{"compound": "Bi2MgBa2", "space_group": "Ibam", "method": "r2SCAN+rVV10", "volume [Å³ per atom]": 39.1}
{"compound": "SrCoIrAs2", "space_group": "I-4m2", "method": "r2SCAN", "field gradient Vzz (As) [×10²¹ V/m²]": 0.77, "quadrupole coupling size (As) [MHz]": 5.79, "highest NQR line (As) [MHz]": 3.26}
{"compound": "Heusler Co2NbAl", "space_group": "Fm-3m", "method": "r2SCAN+rVV10", "net magnetic moment [μB per atom]": 0.50, "experiment": "saturation moment per atom 0.338 μB (L2_1)"}
{"compound": "Zn5AgNi4", "space_group": "P4/mmm", "method": "r2SCAN", "remark": "metallic, and in good metals electrons carry most of the heat", "electronic thermal conductivity by Wiedemann Franz at 300 K [W/(m K)]": 140, "bulk over shear modulus": 2.76, "longitudinal sound speed [km/s]": 4.96, "transverse sound speed [km/s]": 2.45, "mean sound speed [km/s]": 2.75, "Debye temperature [K]": 354, "minimum lattice thermal conductivity [W/(m K)]": 1.0}
{"compound": "LaInTeO6", "space_group": "P-31c", "system": "electrons", "method": "r2SCAN + spin-orbit coupling", "Seebeck coefficient at 900 K (doping 1e+18 per cm³) [μV/K]": -552, "Seebeck coefficient at 900 K (doping 1e+19 per cm³) [μV/K]": -355, "Seebeck coefficient at 900 K (doping 1e+20 per cm³) [μV/K]": -172, "Seebeck coefficient at 900 K (doping 1e+21 per cm³) [μV/K]": -40}
{"compound": "Sn2Pb3S4Se", "space_group": "R3m", "system": "(0001) biaxial strain, ε = -0.8%", "method": "PET-OMAD-S (machine-learned potential)", "energy relative to the unstrained cell [meV/atom]": 0.539, "mean in-plane stress, positive in tension [GPa]": -0.424}
{"compound": "O66.67Zr33.33 glass", "system": "H interstitial, site average at E_F = E_v, μ from the H2 molecule", "method": "HSE06", "remark": "this method failed its lab check; a learned potential made the glass", "formation energy (charge +1) [eV]": -3.36, "formation energy (charge -1) [eV]": 4.39}
{"compound": "Rh4Ti2ZrAs4", "space_group": "Pm", "method": "r2SCAN", "formation energy [eV per atom]": -0.86}
{"compound": "La3Al2VO9", "space_group": "C2/m", "method": "r2SCAN+U", "quadrupole coupling size (V) [MHz]": 9.84, "highest NQR line (V) [MHz]": 2.11}
{"compound": "CoNi5Br12", "space_group": "C2/m", "method": "r2SCAN+U+rVV10", "magnetisation [T]": 0.027}
{"compound": "Ga4Ir2YLa", "space_group": "Amm2", "method": "r2SCAN", "reflectance (450 nm) [%]": 46, "reflectance (550 nm) [%]": 55, "reflectance (633 nm) [%]": 53, "reflectance (650 nm) [%]": 53}
{"compound": "Zn4Sr3Ge4", "space_group": "Immm", "method": "r2SCAN", "interband ε2 (0.5 eV)": 13, "interband ε2 (0.75 eV)": 12, "interband ε2 (1 eV)": 12, "interband ε2 (1.25 eV)": 12, "interband ε2 (1.5 eV)": 11, "interband ε2 (2 eV)": 16}
{"compound": "Ca2SrSSe2", "space_group": "Immm", "system": "(001) biaxial strain, ε = -2.4%", "method": "QSGW", "calculated band gap [eV]": 3.96}
{"compound": "RhMgCuO4", "space_group": "Imma", "method": "r2SCAN", "rms displacement at 298 K (Cu, a) [Å]": 0.062, "rms displacement at 298 K (Cu, b) [Å]": 0.066, "rms displacement at 298 K (Cu, c) [Å]": 0.065, "rms displacement at 298 K (Mg, a) [Å]": 0.073, "rms displacement at 298 K (Mg, b) [Å]": 0.075, "rms displacement at 298 K (Mg, c) [Å]": 0.075}
{"compound": "LaOBr(001) on KNO3(11-20)", "method": "r2SCAN+rVV10 with HSE06 band edges", "valence offset (film less substrate) [eV]": 1.02, "conduction offset (film less substrate) [eV]": 0.99}
{"compound": "P4/mmm CoPt(100) on Fm-3m PbTe(110), fit 2", "method": "r2SCAN+rVV10", "remark": "this method failed a lab check: work of separation", "work of separation [J/m²]": 2.00}
{"compound": "Bi2NiMnO6", "space_group": "C2/c", "method": "r2SCAN+U", "bulk modulus [GPa]": 137}
{"compound": "AlCuTeSe", "space_group": "Cc", "system": "Al vacancy, growth conditions giving the lowest defect formation energy", "method": "r2SCAN with HSE06 band edges", "remark": "further charges may be stable", "formation energy with Fermi level at valence band top (charge -2) [eV]": 3.19, "formation energy with Fermi level at valence band top (charge -3) [eV]": 4.79}
{"compound": "MgSn3", "space_group": "P63/mmc", "method": "r2SCAN", "states at the Fermi level per eV per atom of its element (Sn 5s)": 0.092, "states at the Fermi level per eV per atom of its element (Sn 5p)": 0.45}
{"compound": "C8H20Cu4N2O18P4", "space_group": "P-1", "method": "r2SCAN+rVV10", "electrons per atom (filled shells, N 2p)": 3.2, "band centre from the valence band top (filled shells, N 2p) [eV]": -5.42, "electrons per atom (filled shells, H 1s)": 0.5, "band centre from the valence band top (filled shells, H 1s) [eV]": -6.51, "electrons per atom (filled shells, Cu 3d)": 9.2, "band centre from the valence band top (filled shells, Cu 3d) [eV]": -2.11}
{"compound": "AlSr3Ge2(100) surface", "space_group": "C2/m", "method": "r2SCAN", "surface energy [J/m²]": 0.44}
{"compound": "CrCsP2Se2S5", "space_group": "C2", "method": "r2SCAN+rVV10", "energy above hull [meV/atom]": 0.0, "cohesive energy [eV/atom]": 3.64, "density [g/cm³]": 3.34}
{"compound": "ZrSr6O8", "space_group": "Fm-3m", "system": "Sr-on-Zr antisite defect", "method": "r2SCAN with HSE06 band edges", "zero phonon line (electron capture at charge -1) [eV]": 3.49, "relaxation energy (electron capture at charge -1) [eV]": 0.80, "mean phonon energy (electron capture at charge -1) [meV]": 39, "lower bound on the Huang Rhys factor (electron capture at charge -1)": 20.7, "classical barrier to nonradiative capture (electron capture at charge -1) [eV]": 2.25, "emission peak if radiative (electron capture at charge -1) [eV]": 2.69}
{"compound": "Zn2CuRhCa4", "space_group": "P-6m2", "method": "r2SCAN+rVV10", "field gradient Vzz (Rh) [×10²¹ V/m²]": 2.34, "field gradient's asymmetry (Rh)": 0.00, "field gradient Vzz (Cu) [×10²¹ V/m²]": 3.88, "field gradient's asymmetry (Cu)": 0.00, "quadrupole coupling size (Cu) [MHz]": 20.7, "highest NQR line (Cu) [MHz]": 10.3}